When Pd6Hg2B (palladium mercury boride) (Fm-3m) is calculated with DFT (r2SCAN), the bulk elastic modulus is 155 GPa.

When the Eu-Au-Al compound EuAu2Al2 (P4/nmm) is calculated with DFT (r2SCAN), the density of states at the Fermi level with spin-orbit coupling is 0.86 per eV per atom.